Computed values

HSE06 run on rhombohedral SnTe finished: electronic permittivity = 38.8, refractive index = 6.23, birefringence = 0.158, reflectance below the gap = 0.523, electronic polarisability = 14.1 Å³ per formula unit [expt.: SnTe (Fm-3m): electronic permittivity 45, refractive index 6.5]
r²SCAN run on orthorhombic intermetallic MgZr₂Ir₂ (Immm) finished: interband ε2 (3 eV) = 16, interband ε2 (5 eV) = 11
HSE06 run on beta-LaB₅O₉ finished: calculated least direct gap = 7.50 eV, calculated band gap with spin-orbit coupling = 7.39 eV
r²SCAN run on SrZn(SO4)2 (R-3) (remark: without LO-TO splitting) finished: highest zone-center phonon = 1171 cm-1
PET-OMAD-S (machine-learned potential) run on Zr2VSi2 (P4/mbm) finished: volume = 16.5 Å³/atom
r²SCAN run on hexagonal intermetallic NbRuSn (P6̄2m) finished: volume = 17.2 Å³/atom
r²SCAN run on orthorhombic intermetallic CoNi₂Pd₆ (Fmmm) finished: magnetic moment = 0.67 μB/atom
r²SCAN+rVV10 run on rhombohedral potassium mercury protactinium iodide K₂HgPaI₆ (R3) finished: sizes of spin moments (with spin-orbit coupling, Pa) = 0.96 μB, net spin moment (with spin-orbit coupling) = 0.94 μB per formula unit
r²SCAN run on orthorhombic intermetallic Sr₂CaGa₄ (Immm) finished: nearest neighbours (Ga–Ga) = 2.44 Å, nearest neighbours (Sr–Ga) = 3.26 Å, nearest neighbours (Ca–Ga) = 3.38 Å
r²SCAN with spin–orbit coupling run on Dy3AlC (Pm-3m), holes (remark: The undoped crystal's own electrons and holes change the coefficient by 10 μV/K or more up to 10²⁰ per cm³ at 300 K, up to 10²¹ at 600 K and up to 10²¹ at 900 K, and the second set's often at heavier doping and lower temperature too. Those values, of which some even have their sign reversed, hang on the overlap, and on giving electrons and holes the same relaxation time. r2SCAN can close a real gap. In the DFT code and without spin-orbit coupling, HSE06 gives these bands no gap) finished: highest power factor over relaxation time (300 K) = 9.5 ×10¹⁰ W/(m K² s), highest power factor over relaxation time (600 K) = 26 ×10¹⁰ W/(m K² s), highest power factor over relaxation time (900 K) = 26 ×10¹⁰ W/(m K² s)
r²SCAN+rVV10 run on TiN(001) on WB(110) (α-MoB structure) finished: work of separation = 2.16 J/m², work of adhesion (at most twice the metal's surface energy) = 2.16 J/m², contact angle = 78 degrees, spacing = 2.03 Å
r²SCAN run on orthorhombic intermetallic PdPtGa (Pnma) finished: states at Fermi level with spin-orbit coupling = 0.36 per eV per atom
r²SCAN with HSE06 band edges run on monoclinic LaSbO₄ (P2₁/c), Sb_La defect, in the growth that favours it most (remark: further charges may be stable) finished: formation energy with Fermi level in mid gap = 0.65 eV
r²SCAN+rVV10 shifted to the HSE06 gap run on orthorhombic ordered K₀.₂₅Na₀.₇₅Cl (Cmmm) finished: onset of direct absorption at 1 per μm = 6.46 eV, calculated onset above band gap = 0.02 eV, onset of direct absorption at 10 per μm = 7.15 eV, direct absorption at 589 nm = 0.00 per μm, efficiency of an ideal solar cell 0.5 μm thick by direct absorption = 0.0 %
HSE06 run on Sr3Ga3Ge2NbO14 (P321) finished: calculated least direct gap = 5.23 eV
MACE-MPA-0 (machine-learned potential) run on monoclinic ordered Sc₀.₂₅In₀.₂₅Al₀.₅N (C2/m), +1% biaxial strain in the (001) plane finished: volume = 10.5 Å³/atom